Within r2SCAN meta-GGA, a dilute Cu solute in FeCoB8 in Pmn21 is found to have a dissolution energy of copper of 1.54 eV, an enthalpy of solution of Cu at saturation of 1.54 eV, a misfit volume of Cu of 6.2 Å^3 and a solution enthalpy difference (at saturation minus from the element) of 0.00 eV.